{"formula": "a-Zn₀.₅₃Sn₀.₃₉Ga₀.₀₈O₁.₄₃", "xc": "r2SCAN with HSE06's shift", "remark": "a learned potential made the glass", "n (λ = 633 nm)": 2.057}
{"formula": "a-Sn₀.₆₄Ga₀.₂₇Zn₀.₀₉O₁.₇₇₅", "xc": "r2SCAN with HSE06's shift", "remark": "a learned potential made the glass", "n (λ = 633 nm)": 2.035}
{"formula": "amorphous Sn42Zn27Al25Ga6 oxide", "xc": "r2SCAN with HSE06's shift", "remark": "a learned potential made the glass", "n (λ = 633 nm)": 1.944}
{"formula": "a-Ge₀.₅₆Ga₀.₄₄O₁.₇₈", "xc": "r2SCAN with HSE06's shift", "remark": "a learned potential made the glass", "n (λ = 633 nm)": 1.789}
{"formula": "a-Zn₀.₆₁In₀.₃₃W₀.₀₆O₁.₂₈₅", "xc": "r2SCAN with HSE06's shift", "remark": "a learned potential made the glass", "n (λ = 633 nm)": 2.102}
{"formula": "a-Zn₀.₅₁In₀.₃₁Al₀.₁₈O₁.₂₄₅", "xc": "r2SCAN with HSE06's shift", "remark": "a learned potential made the glass", "n (λ = 633 nm)": 2.003}
{"formula": "amorphous Zn57In29Mg8Ga6 oxide", "xc": "r2SCAN with HSE06's shift", "remark": "a learned potential made the glass", "n (λ = 633 nm)": 2.092}